KAcCl4 (#227) was studied in PBEsol, where its unit cell volume equals 2908 Å³, its number of formula units Z equals 16 and its volume per atom equals 30.29 Å³.

Ta4C3SCl (#160) was studied in PBEsol, where its unit cell volume (hexagonal axes) equals 369.1 Å³ and its number of formula units Z equals 3.

Mo3Mn2GaN (#227) was studied in revTPSS, where its unit cell volume equals 1385 Å³ and its number of formula units Z equals 16.

CrCo2Pd4 (#12) was studied in r2SCAN, where its volume of the unit cell equals 784.6 Å³, its number of formula units Z equals 8 and its volume per atom equals 14.01 Å³.

Within r2SCAN, CdRhO3 (#148) is found to have a unit-cell volume (hexagonal axes) of 362.7 Å³ and a number of formula units Z of 6.

Within PBEsol, NbMo (#221) is found to have a unit-cell volume (Z = 1) of 32.55 Å³.

NaCl-type PdC was studied in CHGNet 0.3.0 (machine-learned potential), where its unit cell volume equals 87.49 Å³ and its number of formula units Z equals 4.

rocksalt ZnO was studied in PBEsol, where its unit cell volume (Z = 4) equals 78.08 Å³ and its volume per atom equals 9.760 Å³.

LiFeI4 (I-4) was studied in PET-OMat-S (machine-learned potential) (remark: not the ground state), where its unit cell volume (Z = 2) equals 519.6 Å³.

AlTe (#194) was studied in HSE06, where its volume of the conventional unit cell equals 271.1 Å³ and its number of formula units Z equals 4.

NaLiAl2Se4 (#82) was studied in LDA, where its cell volume V equals 381.8 Å³ and its number of formula units Z equals 2.

Within r2SCAN, CaFeIrP2 (#119) is found to have a conventional cell volume of 151.2 Å³ and a number of atoms in the cell of 10.

Al2Si5C5N2 (#160) was studied in r2SCAN+rVV10, where its cell volume (hexagonal axes, 42 atoms) equals 434.7 Å³.

Within HISS, In2GaAsPSb (#8) is found to have a cell volume V of 323.4 Å³ and a number of formula units Z of 2.

Within r2SCAN+rVV10, Sc4AlSeS2 (#10) is found to have a conventional cell volume of 154.2 Å³ and a number of formula units Z of 1.

MgNi2Al (Fm-3m) was studied in LDA, where its unit-cell volume (Z = 4) equals 194.0 Å³.

Within r2SCAN, LaMn2SiGeC (#99) is found to have a volume of the conventional unit cell (Z = 1) of 94.47 Å³.

Within r2SCAN, AcPtSb (#194) is found to have a volume of the unit cell of 164.3 Å³ and a number of atoms in the cell of 6.

Within MACE-MPA-0 (machine-learned potential), CdGeAs4N2 (P-6m2) (remark: doubtful: it relaxed to a cell whose proportions differ from the given one's by over 8%) is found to have a volume of the conventional unit cell of 160.2 Å³ and a number of atoms in the cell of 8.

Within PET-OMat-S+D3(BJ) (machine-learned potential), ordered W0.25Mo0.75S1.5Se0.5 (#187) is found to have a unit cell volume (12 atoms) of 216.7 Å³.

Hf3FeSi3 (Pnma) was studied in PBE, where its conventional cell volume (Z = 4) equals 449.4 Å³ and its volume per atom equals 16.05 Å³.

SrLaBi2S6 (#14) was studied in r2SCAN+rVV10, where its volume of the unit cell (Z = 4) equals 992.4 Å³.

Within SOGGA11, Al3Ga2N4As (R3m) is found to have a cell volume (hexagonal axes, Z = 3) of 382.3 Å³.

Within PBE, TiCoGe2 (P4/mmm) is found to have a unit cell volume of 56.17 Å³, a number of atoms in the cell of 4 and a volume per atom of 14.04 Å³.

Hf3VN4 (#187) was studied in r2SCAN+SOC, where its unit cell volume (Z = 1) equals 87.02 Å³.

GaAl2AsSb2 (#156) was studied in PBE, where its unit cell volume (6 atoms) equals 167.1 Å³.

C4H6O (#15) was studied in SevenNet-0+D3(BJ) (machine-learned potential) (remark: doubtful: it relaxed to a cell whose proportions differ from the given one's by over 8%), where its volume of the conventional unit cell equals 1142 Å³ and its number of atoms in the cell equals 132.

Within MACE-MPA-0 (machine-learned potential), ZrPdPtSi2 (#119) is found to have a cell volume (Z = 2) of 158.6 Å³ and a volume per atom of 15.86 Å³.

Mo2Sn3Sb (#42) was studied in PBEsol, where its cell volume (24 atoms) equals 486.5 Å³.

BeZn2P2 (I-42d) was studied in r2SCAN, where its cell volume V (Z = 4) equals 331.0 Å³.

Within r2SCAN+rVV10, In2Te3 (C2/m) is found to have a unit-cell volume (20 atoms) of 713.8 Å³.

Within r2SCAN, Sr3YMg4 (P4/mmm) is found to have a unit cell volume (Z = 1) of 274.6 Å³ and a volume per atom of 34.32 Å³.